Calculated properties

At the PBEsol+D3 level, 3C-silicon carbide shows a unit cell volume (8 atoms) of 82.58 Å³.

At the r²SCAN+U level, CoAsO4 (No. 152) shows a volume of the conventional unit cell of 258.8 Å³ and a number of formula units Z of 3.

At the r²SCAN level, barium molybdate (No. 12) shows a cell volume V of 900.0 Å³, a number of atoms in the cell of 48 and a volume per atom of 18.75 Å³.

At the HSE level, NiPtAl12 (P-1) shows a unit cell volume (Z = 1) of 214.4 Å³.